First-principles data

- (001)-oriented tetragonal Rh2LaSi2 surface (space group I4/mmm, No. 139), terminated by a half layer of La over Si: r2SCAN meta-GGA work function φ 2.26 eV
- monoclinic Mg2Ge3O8 (space group C2/m, No. 12): r2SCAN meta-GGA linear thermal expansion coefficient α_a at 300 K 12.9 ppm/°C, b-axis CTE at 300 K 7.9 ppm/°C, α_c(300 K) 2.7 ppm/°C
- Fe/6H-SiC(000-1): r²SCAN with HSE06 band edges (remark: this method failed its lab check) Schottky barrier Φ_n 0.67 eV, Schottky barrier Φ_p 2.24 eV
- monoclinic TaZr2La3N6 (space group C2/m, No. 12): r2SCAN meta-GGA enthalpy of formation -1.65 eV/atom
- orthorhombic PaLiRbS3 (space group Cmcm, No. 63): r²SCAN+rVV10 magnetization M 0.00 Bohr magnetons per atom
- orthorhombic Al3ZnY2 (space group Fmmm, No. 69): r2SCAN meta-GGA imaginary part of the interband dielectric function at 3 eV 16, imaginary part of the interband dielectric function at 5 eV 7.4
- orthorhombic Ga3Ag2Ba (space group Cmcm, No. 63): r2SCAN meta-GGA L* 83, a* 0.00, CIELAB b* 1, C* value in CIELAB color space 1
- PdSe (space group P42/m): r2SCAN meta-GGA 16 component of the elastic stiffness tensor in Voigt notation -11.3 GPa
- cubic BaS(100) grown on cubic PbSe(100): r²SCAN+rVV10 interfacial work of separation 0.797 J/m², shortest interatomic distance across the interface 3.14 Å, interfacial dipole shift -1.41 eV
- LiMgPdSn-type CoFeVSi: r2SCAN meta-GGA per-atom electron population of the occupied V(3d) states 4.0, centre of gravity of the occupied V 3d states with respect to the Fermi energy -2.81 eV, per-atom electron population of the occupied Fe(3d) states 7.0, centre of gravity of the occupied Fe 3d states with respect to the Fermi energy -2.13 eV, per-atom electron population of the occupied Co(3d) states 7.9, centre of gravity of the occupied Co 3d states with respect to the Fermi energy -2.59 eV
- monoclinic CoNiBi2O6 (space group P21/c, No. 14): r²SCAN+U D(E_F) 0.37 per eV per atom
- monoclinic NpLa2Rb3Se6 (space group C2/m, No. 12): r²SCAN+rVV10 magnetization M 0.33 Bohr magnetons per atom
- SnGe8Si3 (space group P3m1): GFN1-xTB (tight binding) calculated energy gap 0.00 eV
- cubic GaIrLi2 (space group F-43m, No. 216): r2SCAN meta-GGA bare plasma frequency ω_pl 6.74 eV, Fermi velocity v_F (rms) 9.23 ×10⁵ m/s, ρ·λ 10.1 ×10⁻¹⁶ Ω m²
- orthorhombic Bi3Ba4O11 (space group Amm2, No. 38): r2SCAN meta-GGA Bader volume averaged over Ba sites 25.4 Å3, Bader volume averaged over Bi sites 14.0 Å3, Bader volume averaged over O sites 16.4 Å3
- trigonal TiPtMnO6 (space group P-31c, No. 163): r²SCAN+U distance to the convex hull 102 meV atom⁻¹, calculated density 7.32 g cm⁻³, spin-orbit-corrected formation energy per atom -1.861 eV/atom
- zircon-type hafnium silicate, nearest-neighbor Si(Hf)–V(Hf) pair: HSE06 hybrid DFT (0/-) level relative to the valence band maximum 1.24 eV, (0/-) level's depth below the conduction band minimum 6.00 eV, (-/2-) level relative to the valence band maximum 1.48 eV, (-/2-) level's depth below the conduction band minimum 5.76 eV
- Fm-3m NiSi2(110) on Pnma IrGe(001): r²SCAN+rVV10 interfacial work of separation 2.34 J/m², shortest interatomic distance across the interface 2.27 Å, work function of NiSi2 minus that of IrGe -0.10 eV
- trigonal barium nickel tantalate (space group P-3m1, No. 164): RPBE ε_∞ 5.27
- trigonal WCrYO6 (space group P-31c, No. 163): r²SCAN+U ∂E_g/∂p -8.1 meV/GPa, calculated change in band gap per unit volumetric strain 1.30 eV, calculated hydrostatic deformation potential of the lowest direct gap (dE/d ln V) 1.64 eV, d(log moment)/d(log volume) 0.11, incompressibility K 161 GPa
- monoclinic Ag5Pt7 (space group P2/m, No. 10): r2SCAN meta-GGA lattice parameter a 6.301 Å, unit-cell parameter b 4.004 Å, lattice parameter c 7.985 Å, calculated density 16.54 g cm⁻³, mean nearest-neighbour (NN) spacing 2.783 Å, ∠(a, c) of the conventional cell 108.3 deg
- monoclinic MnNdO4 (space group P21/c, No. 14): r²SCAN, with faces that a learned potential relaxed and DFT didn't 5 nm particle formation energy from slabs optimized with a machine learning potential rather than DFT -2.508 eV/atom
- tetragonal Ru4FeSr10O20 (space group I4/m, No. 87): r²SCAN+U (remark: without LO-TO splitting) highest-frequency Γ mode without LO–TO splitting 750 1/cm
- tetragonal Ir2EuGe2 (space group I4/mmm, No. 139): r2SCAN meta-GGA bulk elastic modulus 125 GPa
- CaLa2Al (space group P4/mmm): r2SCAN meta-GGA width of the photon-energy range with hyperbolic dispersion 0.00 eV, mean imaginary part of the interband dielectric function from 800 to 2500 nm 38
- Y6SnTe3S2 (space group C2/m): r²SCAN+rVV10 mean atoms-in-molecules (AIM) charge on Y 1.67 e, mean atoms-in-molecules (AIM) charge on Sn -2.11 e, mean atoms-in-molecules (AIM) charge on Te -1.46 e, mean atoms-in-molecules (AIM) charge on S -1.77 e
- orthorhombic Nb2CuHS4 (space group Pmma, No. 51): HSE06+D3 enthalpy of formation -1.00 eV/atom
- triclinic MnLi3F5 (space group P-1, No. 2): r²SCAN+U shifted to the HSE06 gap photon energy hν at the 1 per micron onset of direct absorption 6.33 eV, calculated absorption threshold measured from the band-gap energy 0.58 eV, photon energy hν at the 10 per micron onset of direct absorption 9.28 eV, α_dir(589 nm) 0.00 per μm, ideal solar conversion efficiency of a 0.5 micron thick PV cell without phonon-assisted absorption 0.0 %
- VIrPtZn (space group P4mm): r2SCAN meta-GGA per-atom electron population of the occupied V(3d) states 3.8, centre of gravity of the occupied V 3d states with respect to the Fermi energy -2.53 eV, per-atom electron population of the occupied Ir(5d) states 8.1, centre of gravity of the occupied Ir 5d states with respect to the Fermi energy -3.37 eV, per-atom electron population of the occupied Pt(5d) states 9.1, centre of gravity of the occupied Pt 5d states with respect to the Fermi energy -3.90 eV
- monoclinic La6As5F (space group C2/m, No. 12): r²SCAN+rVV10 V/N 27.9 Å³/atom
- monoclinic TiZr2NaF11 (space group C2/m, No. 12): r²SCAN+U hole effective mass along the b axis 6.6 m₀, hole band mass in a direction inclined at 2° to [100] 16 m₀
- hexagonal VScB4 (space group P6/mmm, No. 191): r2SCAN meta-GGA enthalpy of formation -0.89 eV/atom